Computed values

HSE06 gives NaCl-type barium monosulfide (-2.4% (110) biaxial strain, out-of-plane dimension fixed) a calculated E_g^dir of 3.078 eV. When unstrained BaS (NaCl structure, Fm-3m) is measured, the smallest direct gap is 3.94 eV (2 K, at X).

HSE06 gives cubic La4Ge3 in I-43d an average volume per atom of 30 A^3/atom.

PBE predicts that Ba3Ho4O9 in R32 has an enthalpy of formation of -3.2 eV atom⁻¹.

PBEsol gives AlB2-type hafnium diboride (-2.4% uniaxial deformation along [0001]) an intrinsic resistivity at 300 K of 5 μΩ·cm. Experiment gives unstrained HfB2 (P6/mmm) a resistivity of 10.6 μΩ cm (298 K).

SCAN gives wurtzite magnesium telluride in P6_3mc a calculated band-gap energy of 3.1 eV. In the lab, MgTe (P63mc) shows a band gap of 3.49 eV (β, wurtzite, direct).

r²SCAN gives U3AsN4 in R-3m an exothermicity of the reaction with ice of 1.18 eV per molecule.

PBE predicts that orthorhombic CaMgCu in Pnma has a calculated density of 3.08 g/cm³, a cohesive energy per atom of 2.45 eV atom⁻¹ and an electronic DOS g(E_F) of 0.53 per eV per atom.

HSE06 predicts that BaHfP2 in R-3m has a calculated density of 6.41 g/cm³.

r2SCAN+rVV10 predicts that monoclinic PdGa2S4 in P2_1/c has an average volume per atom of 21 A^3/atom.

PBEsol, harmonic gives rhombohedral AcBC2N2 in R-3m a lowest zone-centre optic phonon wavenumber calculated with PBEsol (negative when imaginary) of 103 1/cm, a highest Γ-point phonon frequency without LO-TO splitting (PBEsol) of 1889 1/cm, a PBEsol-calculated frequency of the lowest-lying cell-doubling phonon (negative for an unstable mode) of -91 1/cm, a most negative imaginary-mode wavenumber calculated with the PBEsol functional (0 if none) of -91 1/cm and a highest phonon frequency calculated with PBEsol of 1964 1/cm.

r²SCAN gives orthorhombic BaNiSn2 in Cmcm an average volume per atom of 26 A^3/atom.

r2SCAN+rVV10 predicts that orthorhombic HfOCl in Pmmn has a calculated density of 7.01 g/cm³, an energy relative to the most stable decomposition products of 274 meV per atom, a cohesive energy per atom of 6.22 eV atom⁻¹ and an electronic DOS g(E_F) of 0.33 per eV per atom.

a learned potential, quasi-harmonic to first order, on a structure that the potential relaxed and DFT didn't predicts that orthorhombic TcCdB4 in Pbam has an α_L (directional avg., 300 K, ML potential) of 6.6 10⁻⁶/K, a mean linear thermal expansion coefficient from 300 to 1000 K predicted by a machine-learning potential of 8.2 10⁻⁶/K, an average Grüneisen parameter at room temperature from a machine-learning potential of 1.50, a thermal pressure coefficient αK_T at room temperature (MLIP) of 4.21 MPa/K, an a-axis CTE at room temperature (MLIP) of 4.2 10⁻⁶/K and an α_b (300 K, MLIP) of 8.9 10⁻⁶/K.

r²SCAN gives hexagonal Hf3RhIr2Al3 in P-62m an average volume per atom of 17 A^3/atom.

optB86b-vdW predicts that trigonal AgMgInCl6 in P312 has an average volume per atom of 24 A^3/atom.

PBEsol gives rhombohedral magnesium tin nitride in R-3m a calculated density of 6.330 g/cm³, a nearest-neighbor distance averaged over all atoms of 2.226 Å, an a-axis lattice constant of 3.168 Å, a unit-cell parameter c of 15.48 Å and a mean distance d_avg of the 6 nearest atoms from the Sn site of 2.214 Å.

rev-vdW-DF2 gives tetragonal ThGeSe in I4/mmm an enthalpy of formation of -1.3 eV atom⁻¹.

AM05 gives hexagonal TiNbN2 in P-6m2 a density of states within about 0.2 eV of the Fermi energy of 0.607 states/eV per atom and a mean carrier speed at the Fermi energy of 2.452 10⁵ m/s.

r²SCAN predicts that xenotime-type europium orthophosphate (remark: the magnetic order is undecided) has a largest site-resolved magnetic moment of 5.97 μ_B, a magnetic polarization J of 0.92 T and a ferromagnetic stabilization energy relative to the lowest competing magnetic order of 0.0 meV per magnetic atom.

PET-OMat-S (machine-learned potential) gives tetragonal NiAgRh2 in I4/mmm a G_Hill of 60.85 GPa, an E_VRH of 163.4 GPa, an elastic stiffness constant C11 of 225.3 GPa, an elastic stiffness constant C12 of 164.7 GPa, an elastic stiffness constant C13 of 139.9 GPa and an elastic stiffness constant C33 of 219.5 GPa.

r²SCAN gives tetragonal KCo2S2 in I4/mmm a calculated density of 3.98 g/cm³, an energy relative to the most stable decomposition products of 17 meV per atom, a cohesive energy per atom of 3.98 eV atom⁻¹ and an electronic DOS g(E_F) of 0.38 per eV per atom.

r2SCAN+rVV10 predicts that CsMgBr3 in P63/mmc has a net magnetic moment μ of 0.0 μB/atom.

r2SCAN+rVV10 gives tetragonal Gd2SnO2Cl4 in P4mm a calculated density of 5.08 g/cm³, an energy relative to the most stable decomposition products of 113 meV per atom and a cohesive energy per atom of 5.16 eV atom⁻¹.

r²SCAN predicts that cubic MnBe2 in Fd-3m (non-spin-polarized) has a calculated density of 4.91 g/cm³, a cohesive energy per atom of 3.70 eV atom⁻¹ and an electronic DOS g(E_F) of 0.75 per eV per atom. In experiments on MnBe2 (P63/mmc), the density is 4.494 g/cm³ (X-ray density).